Compound & Symmetry & Theory & Remark & Net moment [μB/formula unit] \\
\hline
Sc2Zr3N4 & P-3m1 & r²SCAN & the magnetic order is undecided & 0.41 \\
USbS & P4/nmm & PBEsol & - & 2.53 \\
Ag7Se2S2 & Cm & r²SCAN & - & 0.00 \\
1T-CrTe2 & P-3m1 & r2SCAN+rVV10 & the magnetic order is undecided & 2.56 \\
Na₆Ti₂CrF₁₈ & P321 & PBE+U & another spin order may be lower & 2.00 \\
TaNbOs & I4mm & r²SCAN & - & 0.00 \\
GaAlB2O6 & C2/c & r²SCAN & - & 0.00 \\
Al₆CON₄ & P2₁ & HSEsol & - & 0.00 \\
SrPt2 & Fd-3m & r²SCAN & - & 0.00 \\
Sn2MoO4 & Pbam & r2SCAN+rVV10 & - & 0.00 \\
Sc₂H₂S & P6₃/mmc & r²SCAN & - & 0.00 \\
Th₃Si₄Cl₂ & P3̄m1 & r2SCAN+rVV10 & - & 0.00 \\
SbOI & Cmce & vdW-DF3-opt2 & - & 0.00 \\
CrPd₁₂Ag₃ & P4/mmm & r²SCAN & - & 0.00 \\
HfRePtSe₆ & P3m1 & rVV10 & another spin order may be lower & 0.89 \\
zinc tin antimonide & I4̄2d & HSE06 & - & 0.00 \\
Sr₂MnCrO₆ & Cmc2₁ & r2SCAN+U & - & 1.0 \\
MnP-type nickel monosilicide & - & r²SCAN & - & 0.00 \\
calcium scandate & Fd3̄m & PBEsol & - & 0.00 \\
Li₃Fe₂RhO₆ & C2/m & r2SCAN+U & - & 0.00 \\
Ca₂AuSb & Fm3̄m & r²SCAN & - & 0.00 \\
CoRuP & F-43m & r²SCAN & - & 0.00 \\
Fe₃GaO₆ & P1̄ & HSE06 & - & 0.00 \\
Ni₁₄GeAs & P4/mmm & r²SCAN & - & 7.71 \\